When Zr3Ni4Bi2Sb2 (zirconium nickel bismuth antimonide) [I-42m] is calculated with r2SCAN, the average partial charge on zirconium by Bader partitioning is 1.54 e, the average partial charge on nickel by Bader partitioning is -0.71 e, the average partial charge on bismuth by Bader partitioning is -0.38 e and the average partial charge on antimony by Bader partitioning is -0.51 e.

When the Yb-Hg compound YbHg [Pm-3m] is calculated with r2SCAN, the ΔE_f is -0.65 eV/atom.

We ran r2SCAN on the Nb-Mo-Ni compound NbMoNi6 [Pmm2] and found that its Nb-4d N(E_F) per eV per Nb atom is 0.45, its Mo-4d N(E_F) per eV per Mo atom is 1.15 and its Ni-3d N(E_F) per eV per Ni atom is 0.52.

We ran r2SCAN on EuSbO4 [P21/c] (at 600 K) and found that its a-axis κ_ph within one 100 nm crystallite is 1.6 W m⁻¹ K⁻¹, its grain-interior phonon thermal conductivity parallel to b at 100 nm grain size is 2.6 W m⁻¹ K⁻¹ and its c-axis κ_ph within one 100 nm crystallite is 2.7 W m⁻¹ K⁻¹.

When LaNiRuP2 (lanthanum nickel ruthenium phosphide) [I-4m2] is calculated with r2SCAN, the mean-field transition temperature T_MF is 99 K, the Curie–Weiss temperature is 99 K and the magnon energy bandwidth is 142 meV.

When BaCuAmO2(BO3) [P4bm] is calculated with HSE06, the theoretical smallest direct gap is 2.53 eV.

We ran r2SCAN on a (11-20) slab of Ag-Al compound Ag3Al [R3] and found that its surface energy per unit area is 1.12 J/m2.

We ran r2SCAN on La3RhC4 [C2/m] and found that its carbon 2p occupation number per atom is 3.0 and its carbon 2p band centre (filled states only, Fermi level at zero) is -4.90 eV.